{"compound": "monoclinic K₃NpO₄(OH)₂·2H₂O", "space_group": "No. 14", "method": "r2SCAN", "remark": "without LO-TO splitting", "maximum zone-center phonon frequency (no LO-TO splitting) [cm⁻¹]": 3559}
{"compound": "tetragonal strontium cobalt arsenide SrCo₂As₂", "space_group": "No. 139", "method": "r2SCAN", "remark": "without LO-TO splitting", "maximum zone-center phonon frequency (no LO-TO splitting) [cm⁻¹]": 277}